First-principles data

Task: estimate the r²SCAN result for Sr<sub>6</sub>TaO<sub>8</sub>(110) surface in Fm-3m (terminated by half a plane of Sr over 2 O).
Answer: E<sub>surf</sub> 0.62 J m⁻²

Task: estimate the HSE result for Cs3Na2LaCl9 in P-3m1.
Answer: computed E<sub>g</sub> (one spin channel) 6.65 eV

Q: What does HSE give for substitutional Mg on the Cu site (MgCu) in stannite-type Cu<sub>2</sub>ZnSiTe<sub>4</sub> (remark: further charges may be stable)?
A: The transition level ε(+1/0) measured from the VBM is 1.12 eV and the donor ionization energy (+1/0) is 0.02 eV.

Task: estimate the r²SCAN result for Li<sub>8</sub>PuO<sub>6</sub> in R-3 (temperature: 300 K).
Answer: phonon frequency at which cumulative κ<sub>lat</sub> reaches 50% of the total 57 1/cm and phonon frequency at which cumulative κ<sub>lat</sub> reaches 90% of the total 162 1/cm

Task: estimate the HSE result for C<sub>16</sub>H<sub>14</sub>N<sub>2</sub>O<sub>4</sub>Zn in P-1.
Answer: computed E<sub>g</sub> 4.50 eV

Q: What does r²SCAN give for Ba3SrO4 in Cmmm?
A: The m<sub>h</sub>* (∥ a) is 0.72 m_e, the effective hole mass along the crystallographic c axis is 0.74 m_e and the hole effective mass along b is 8.2 m_e.

Q: What does r²SCAN give for Y<sub>3</sub>Rh<sub>3</sub>Ga<sub>8</sub> in Immm?
A: The electronic density of states at the Fermi level N(E<sub>F</sub>) is 0.51 per eV per atom.

Task: estimate the GLLB-SC result for antiperovskite Mg<sub>3</sub>NBi (at 15 GPa).
Answer: computed direct band gap 2.178 eV

Q: What does r²SCAN give for Tb<sub>3</sub>CoGaS<sub>7</sub> in P6<sub>3</sub>?
A: The n(S 3p) per atom summed over filled states is 4.7 and the occupied S 3p band centre relative to the VBM is -2.61 eV.

Q: What does r²SCAN give for Sc<sub>2</sub>RhIrAl<sub>4</sub> in Amm2?
A: The imaginary dielectric function ε<sub>2</sub> (interband only) at 3 eV is 12 and the imaginary dielectric function ε<sub>2</sub> (interband only) at 5 eV is 8.0.

Task: estimate the r2SCAN+rVV10 shifted to the HSE06 gap result for C14H12BrClOS in P1.
Answer: static index of refraction (electronic only) 1.80, clamped-ion dielectric permittivity ε(∞) 3.25, refractive index at a wavelength of 589 nm 1.85, static electronic birefringence 0.117, Δn at 589 nm 0.134 and ν<sub>d</sub> 25

Task: estimate the r2SCAN with HSE06 band edges result for an O self-interstitial (O<sub>i</sub>) in 2H-copper aluminum oxide (at the defect's most favorable μ limit) (remark: further charges may be stable).
Answer: formation energy with the Fermi level at midgap 2.00 eV

Q: What does r2SCAN+rVV10 give for orthorhombic GdScO<sub>3</sub>(001) on cubic AlAs(110)?
A: The work of interfacial separation is 2.00 J m⁻², the minimum interfacial distance is 1.83 Å and the interface dipole potential is -1.56 eV.

Q: What does r2SCAN+rVV10 shifted to the HSE06 gap give for MgSeO3·6H2O in R3?
A: The n<sub>o</sub>(589 nm) is 1.60 and the refractive index along the c axis at 589 nm is 1.54.

Q: What does r²SCAN give for ScPtAlSi in Cmc21?
A: The electronic density of states at the Fermi level N(E<sub>F</sub>) is 0.25 per eV per atom.

Q: What does r²SCAN give for Sr2PdAuAl4 in Amm2?
A: The elastic stiffness C11 is 111 GPa, the elastic stiffness C12 is 48.2 GPa, the elastic stiffness C13 is 26.2 GPa, the elastic stiffness C22 is 142 GPa, the elastic stiffness C23 is 28.0 GPa and the elastic stiffness C33 is 79.5 GPa.

Task: estimate the r2SCAN+rVV10 result for KAgPuS<sub>3</sub> in P2<sub>1</sub>/m.
Answer: hole effective mass along b 0.66 m_e

Task: estimate the r²SCAN result for calcium magnesium nitride (CaMg<sub>2</sub>N<sub>2</sub>) in P-3m1 (temperature: 600 K).
Answer: phonon frequency at which cumulative κ<sub>lat</sub> reaches 50% of the total 139 1/cm and phonon frequency at which cumulative κ<sub>lat</sub> reaches 90% of the total 376 1/cm

Task: estimate the r²SCAN result for Sc<sub>6</sub>GaSi<sub>2</sub> in Immm.
Answer: Sc 3d partial density of states at the Fermi level per eV per Sc atom 0.73, Ga 4s partial density of states at the Fermi level per eV per Ga atom 0.016, Ga 4p partial density of states at the Fermi level per eV per Ga atom 0.14 and Si 3p partial density of states at the Fermi level per eV per Si atom 0.11

Task: estimate the HSE result for SnNSe in P2<sub>1</sub>/c.
Answer: computed E<sub>g</sub> 1.46 eV

Q: What does r²SCAN give for a Li interstitial defect complexed with substitutional Si on the Hf site (Li<sub>i</sub>–Si<sub>Hf</sub>) in monoclinic hafnium oxide (remark: some electrons of Si_Hf(-2) may be the host's own)?
A: The pairing energy (isolated defects minus complex) for Si<sub>Hf</sub><sup>-2</sup> + Li<sub>i</sub><sup>+1</sup> -> (Si<sub>Hf</sub>-Li<sub>i</sub>)<sup>-1</sup> is 1.63 eV.

Task: estimate the r2SCAN+rVV10 result for CsHBrF in Pm.
Answer: zz component of the F electric-field-gradient tensor in its principal axis system 19.0 ×10²¹ V/m² and η of the EFG at F 0.07

Q: What does HSE give for Mn<sub>16</sub>SnGe in C2/m (uniaxial strain ∥ [010]: +3.6%) (remark: doubtful: the average over energy may be far from the value at the Fermi level itself, and can even change the other way)?
A: The density of states N(E) averaged over approximately E<sub>F</sub> ± 0.4 eV is 0.478 states/eV per atom.

Q: What does r2SCAN+rVV10 give for CaF2-type NiSi<sub>2</sub>(111) on tetragonal InGaAs<sub>2</sub>(100) [zincblende (110)]?
A: The minimum interfacial distance is 2.34 Å and the interface dipole potential is 0.0606 eV.